Calculated properties

1. C-type scandium oxide, Mg-for-Sc substitution neighboring an O-site vacancy: HSE06 (remark: shallow levels aren't counted) maximum stable defect charge q 1 e, lowest stable charge state -1 e
2. orthorhombic Ir<sub>2</sub>Ni (Immm): r2SCAN 450 nm reflectance 73 %, 550 nm reflectance 75 %, 633 nm reflectance 75 %, 650 nm reflectance 76 %
3. trigonal phosphorus triiodide (P-31m): r2SCAN+rVV10 shifted to the HSE06 gap long-wavelength refractive index 3.12, high-frequency dielectric constant ε<sub>∞</sub> 9.71, index of refraction at 589 nm 3.94, double refraction at long wavelengths 0.256, birefringence value (Δn) at λ = 589 nm 0.617, direct absorption onset at α = 1 μm⁻¹ 2.33 eV
4. orthorhombic Al<sub>2</sub>TaSc (Pmmm): r2SCAN 450 nm reflectance 50 %, 550 nm reflectance 50 %, 633 nm reflectance 52 %, 650 nm reflectance 53 %
5. monoclinic Sn<sub>5</sub>O<sub>6</sub> (P2<sub>1</sub>/c): r2SCAN+rVV10 κ<sub>lat</sub> along the a axis at 300 K from the phonon Boltzmann equation in r2SCAN 1.52 W/(m K), phonon thermal conductivity along b at 300 K from r²SCAN Boltzmann transport calculations 4.82 W/(m K), lattice thermal conductivity along [001] at 300 K obtained by solving the BTE with r2SCAN force constants 6.40 W/(m K), phonon MFP at 50% of cumulative κ<sub>L</sub> at 300 K from the Boltzmann transport equation with r2SCAN 42.4 nm, Tr(κ<sub>L</sub>)/3 of the isotopically pure material at 300 K (BTE, r2SCAN functional) 4.31 W/(m K), four-phonon contribution to the total scattering rate of heat-carrying phonons at 300 K (BTE, r2SCAN) 8.5 %
6. hexagonal WSi2 (P6222), (0001) surface, ending in WSi2 over WSi2, from the bulk band edges: r2SCAN CBM depth below vacuum 3.8 eV
7. tetragonal CsHBr<sub>2</sub> (I4/mcm): HSE06 calculated direct band gap 5.83 eV, calculated energy gap including spin-orbit interaction 5.64 eV, calculated min. direct gap (incl. SOC) 5.64 eV
8. VCr2Pd (Ama2): SevenNet-l3i5 (machine-learned potential) bulk modulus 227 GPa
9. rhombohedral Sr<sub>2</sub>BN<sub>2</sub>Br (R-3m): PET-OMat-S (machine-learned potential) E<sub>f</sub> -1.5 eV/atom
10. rhombohedral ordered ZnS<sub>0.6</sub>Se<sub>0.4</sub> (R3m), -0.75% uniaxial strain along [0001]: mBJ hole eff. mass (directional harmonic avg.) 0.564 m0
11. 1L-Mo<sub>0.25</sub>W<sub>0.75</sub>Se<sub>2</sub>/1L-HfSe<sub>2</sub>: r2SCAN+rVV10 with HSE06 band edges (remark: this method failed a lab check: barrier for holes) E<sub>v</sub>(HfSe<sub>2</sub>) - E<sub>v</sub>(Mo<sub>0.25</sub>W<sub>0.75</sub>Se<sub>2</sub>) -0.484 eV
12. monoclinic rubidium hydrosulfide (P2<sub>1</sub>/m): HSEsol calculated band gap 4.2 eV
13. Sr2(HF)2(HF2)2(PF6)F (P4122): r2SCAN hull distance 0.0 meV atom⁻¹, crystal binding energy relative to isolated atoms 4.21 eV/atom, mass density 3.12 g cm⁻³
14. tetragonal Ni<sub>4</sub>SrAs<sub>3</sub> (P4/mmm): r2SCAN V<sub>zz</sub> at the Sr nucleus -1.64 ×10²¹ V/m², electric field gradient asymmetry η at the strontium nucleus 0.00, absolute value of eQV_zz/h at the strontium nucleus 12.1 MHz, highest-frequency Sr NQR line 2.02 MHz, V<sub>zz</sub> at the Ni nucleus -1.22 ×10²¹ V/m², electric field gradient asymmetry η at the nickel nucleus 0.49
15. amorphous Hf59Ta41 oxide: r2SCAN+rVV10 (remark: a learned potential made the glass) ρ 8.66 g cm⁻³
16. La2FeCrO6 (P21/c): r2SCAN+U La RMS displacement per axis at 298 K 0.071 angstrom, Fe RMS displacement per axis at 298 K 0.062 angstrom, Cr RMS displacement per axis at 298 K 0.055 angstrom, O RMS displacement per axis at 298 K 0.081 angstrom